Computed values

formula & symmetry & functional & result \\
\hline
LiBi & P4/mmm & SevenNet-0 (machine-learned potential) & unit cell volume (Z = 1) 47.82 Å³ \\
MoS$_2$ & P6$_3$mc & r2SCAN+rVV10 & unit cell volume (6 atoms) 106.8 Å³; volume per atom 17.80 Å³ \\
PtAl$_4$Sn & P4/mmm & optB88-vdW & unit cell volume (Z = 1) 122.7 Å³ \\
HfZr$_2$Ir$_3$Sb$_3$ & Imm2 & r2SCAN & volume of the unit cell 378.7 Å³; number of formula units Z 2 \\
Sn$_4$Cd$_4$S$_4$Te$_3$Se & Fmm2 & PBEsol & unit cell volume (64 atoms) 1592 Å³; volume per atom 24.87 Å³ \\
Rb2FeSi2O6 & C2221 & PBE+U & volume of the unit cell 722.0 Å³; number of formula units Z 4; volume per atom 16.41 Å³ \\
B1 YS & - & r2SCAN+rVV10 & unit cell volume (Z = 4) 167.1 Å³ \\
rutile MnF$_2$ & - & PBEsol & conventional cell volume (6 atoms) 77.10 Å³ \\
TaZnAl$_2$ & I4/mmm & WC & volume of the unit cell (8 atoms) 124.0 Å³; volume per atom 15.50 Å³ \\
scheelite-type CaMoO$_4$ & - & r2SCAN+U & volume of the conventional unit cell (24 atoms) 310.8 Å³ \\
Cs$_2$Au$_2$Br$_5$F & Fmm2 & PBE+D3 & unit cell volume (Z = 4) 1328 Å³ \\
Hg2SO4 & P2/c & r2SCAN+D3(BJ) & volume of the unit cell (14 atoms) 232.5 Å³; volume per atom 16.60 Å³ \\
Mg$_3$As$_2$ & C2/m & optB88-vdW & volume of the conventional unit cell 218.0 Å³; number of formula units Z 2 \\
α-CeIr$_2$Si$_2$ & - & r2SCAN & unit cell volume 170.1 Å³; number of formula units Z 2 \\
Ti5Al4 & I4/mmm & MACE-MPA-0 (machine-learned potential) & unit-cell volume (Z = 2) 293.7 Å³ \\
Sn$_2$S$_2$SeTe & P3m1 & HSE06+D3(BJ) & unit cell volume 145.8 Å³; number of formula units Z 1; volume per atom 24.30 Å³ \\
ilmenite-type ZnSnO$_3$ & - & PBEsol & unit-cell volume (hexagonal axes, Z = 6) 343.6 Å³ \\
UBiTe & P4/nmm & PBEsol & conventional cell volume (6 atoms) 168.8 Å³ \\
Ag4In4(TeO4)(SO4)7 & Cm & HSE06 & unit cell volume 1428 Å³; number of atoms in the cell 96 \\
Hf$_3$Sn & Fm-3m & PET-OMat-S (machine-learned potential) & cell volume 346.0 Å³; number of formula units Z 4 \\
tetragonal scheelite BiVO$_4$ & I4$_1$/a & r2SCAN & unit cell volume 305.8 Å³; number of atoms in the cell 24 \\
YLu$_2$Sc$_3$Pd$_6$ & Immm & PBEsol & unit cell volume (Z = 2) 448.8 Å³ \\
TiPd$_2$Au$_4$ & C2/m & EAM (force field) & unit cell volume 232.5 Å³; number of atoms in the cell 14 \\
Ba$_2$CeSnO$_6$ & P4/mmm & MACE-MPA-0 (machine-learned potential) & conventional cell volume (10 atoms) 162.4 Å³ \\